With PBEsol, we obtain for orthorhombic Mo2PdIr5 (#38) a bulk modulus of 349 GPa.
With PBEsol, we obtain for hexagonal Hf4AlC3 (#194) (+1% biaxial strain in the (11-20) plane, other dimensions held) a density of states within about 0.4 eV of the Fermi level of 0.228 states/eV per atom, an energy relative to the unstrained cell of 3.404 meV/atom and a mean in-plane stress, positive in tension of 4.182 GPa.
With PBEsol+DMFT, we obtain for L12 Mn3Ge (Pm-3m) a largest lasting moment of a d shell in the paramagnet of 2.836 μB and a largest instantaneous moment of a d shell of 3.200 μB.
With r2SCAN+rVV10, we obtain for monoclinic gallium germanium telluride (#12) (+0.75% uniaxial strain along [100]) a longest distance from Ge to its first shell of neighbours of 2.480 Å and a mean transverse strain of -0.159 %.
With SevenNet-l3i5 (machine-learned potential), we obtain for Nb4InC2O (P-6m2) a bulk modulus of 196 GPa.
Calculations on cubic Cs4RbCd3F12 (#229) with r²SCAN yield a net magnetic moment of 0.05 μB per atom.
Calculations on Ag diffusing interstitially in corundum aluminum oxide (+2 charge state, unpaired electrons: 1) with r²SCAN (remark: this method missed its lab check) yield a migration barrier (in all three dimensions) of 2.06 eV.
With r²SCAN, we obtain for MgPd4Au4 (I4/mmm) a volume of 16.1 Å³ per atom.